Q: What does r2SCAN+rVV10 give for NaCaIBr$_{2}$ in No. 63?
A: The energy above the convex hull of competing phases is 33 meV/atom.

Q: What does r2SCAN+rVV10 give for cesium lithium mercury bromide (CsLiHg$_{2}$Br$_{6}$) in No. 1?
A: The energy above the convex hull of competing phases is 18 meV/atom.

Q: What does DFT (r2SCAN) give for scandium hafnium oxide (Sc$_{2}$Hf$_{5}$O$_{13}$) in No. 1?
A: The energy above the convex hull of competing phases is 30 meV/atom.

Task: estimate the DFT (r2SCAN) result for potassium tetrafluoroaurate(III) (KAuF$_{4}$) in No. 9.
Answer: energy above the convex hull of competing phases 49 meV/atom

Task: estimate the r2SCAN+rVV10 result for Ba$_{3}$PN in No. 14.
Answer: energy above the convex hull of competing phases -16 meV/atom

Q: What does DFT (r2SCAN) give for sodium magnesium niobium oxide (NaMgNbO$_{4}$) in No. 143?
A: The energy above the convex hull of competing phases is 49 meV/atom.

Task: estimate the r2SCAN+D4 result for copper niobium chloride (CuNbCl$_{6}$) in No. 146.
Answer: energy above the convex hull of competing phases 15 meV/atom

Q: What does r2SCAN+rVV10 give for intermetallic MgTlBi in No. 62?
A: The energy above the convex hull of competing phases is -12 meV/atom.

Task: estimate the DFT (r2SCAN) result for manganese iridium carbide (Mn$_{3}$IrC) in No. 221.
Answer: energy above the convex hull of competing phases 133 meV/atom and density of states at the Fermi level 0.48 per eV per atom

Q: What does DFT (r2SCAN) give for PaRuSn in Pnma?
A: The energy above the convex hull of competing phases is 31 meV/atom and the density of states at the Fermi level is 0.89 per eV per atom.

Task: estimate the DFT (r2SCAN) result for calcium chromium selenide (CaCr$_{2}$Se$_{4}$) in No. 227.
Answer: energy above the convex hull of competing phases 124 meV/atom

Q: What does DFT (r2SCAN) give for half-Heusler TiPtSn in F-43m?
A: The energy above the convex hull of competing phases is -259 meV/atom.

Q: What does r2SCAN+rVV10 give for calcium thorium iodide (CaTh$_{2}$I$_{6}$) in No. 12?
A: The energy above the convex hull of competing phases is 20 meV/atom.

Q: What does DFT (r2SCAN) give for Y$_{2}$ScO$_{3}$Br$_{3}$ in No. 12?
A: The energy above the convex hull of competing phases is 15 meV/atom.

Q: What does r2SCAN+rVV10 give for RbFeTe2 in Cccm?
A: The energy above the convex hull of competing phases is 20 meV/atom.

Q: What does DFT (r2SCAN) give for titanium thallium carbide (Ti$_{2}$TlC) in No. 194?
A: The energy above the convex hull of competing phases is -43 meV/atom and the density of states at the Fermi level is 0.28 per eV per atom.

Q: What does DFT (r2SCAN) give for ScHfAl in P63/mmc?
A: The energy above the convex hull of competing phases is 62 meV/atom and the density of states at the Fermi level is 1.13 per eV per atom.

Q: What does DFT (r2SCAN) give for lanthanum magnesium tin hydride (LaMgSnH) in No. 187?
A: The energy above the convex hull of competing phases is 44 meV/atom.

Task: estimate the DFT (r2SCAN) result for MgCd(SCN)$_{4}$ in No. 4.
Answer: energy above the convex hull of competing phases 281 meV/atom

Task: estimate the r2SCAN+rVV10 result for BeHPO₄·5H₂O in P1, No. 1.
Answer: energy above the convex hull of competing phases 12 meV/atom and cohesive energy 4.14 eV/atom

Q: What does DFT (r2SCAN) give for rubidium lutetium cadmium fluoride (RbLuCdF$_{6}$) in No. 147?
A: The energy above the convex hull of competing phases is 41 meV/atom.

Experimentally, PbTe (Fm-3m) has a cohesive energy of 465 kJ/mol (heats of formation).
Task: estimate the r2SCAN+rVV10 result for lead monotelluride (PbTe) in No. 194.
Answer: energy above the convex hull of competing phases 40 meV/atom and cohesive energy 3.23 eV/atom

Task: estimate the hybrid DFT (HSE06) result for thorium silver arsenide (ThAg$_{2}$As$_{2}$) in No. 164.
Answer: energy above the convex hull of competing phases -6 meV/atom

Q: What does DFT (r2SCAN) give for BaAcGaSi3 in P3m1?
A: The energy above the convex hull of competing phases is 23 meV/atom and the density of states at the Fermi level is 0.40 per eV per atom.